Computed values

Task: estimate the HSE06 result for rhombohedral Zn5Hg2Se7 (R3m).
Answer: volume of the conventional unit cell (hexagonal axes, 42 atoms) 1044 Å³ and volume per atom 24.85 Å³

Task: estimate the r²SCAN+rVV10 result for tetragonal Sr2CuNTe (P4/mmm).
Answer: cell volume 113.1 Å³ and number of atoms in the cell 5

Q: What does SCAN give for TiPdPb (F-43m)?
A: The unit-cell volume is 241.7 Å³, the number of formula units Z is 4 and the volume per atom is 20.14 Å³.

Task: estimate the B3LYP result for α-strontium metasilicate (C2/c).
Answer: volume of the conventional unit cell (Z = 12) 918.6 Å³

Task: estimate the HISS result for orthorhombic NiPtSi2 (Pmc21).
Answer: cell volume V 105.1 Å³ and number of formula units Z 2

Task: estimate the r²SCAN result for rhombohedral Y4N3S (R-3m).
Answer: unit cell volume (hexagonal axes, Z = 3) 387.8 Å³

Q: What does PBEsol give for orthorhombic mercury thiogallate (Ama2)?
A: The conventional cell volume is 625.9 Å³ and the number of formula units Z is 4.

Q: What does PBEsol give for tetragonal BeZnSe2 (I-42d)?
A: The unit-cell volume (Z = 4) is 310.2 Å³ and the volume per atom is 19.39 Å³.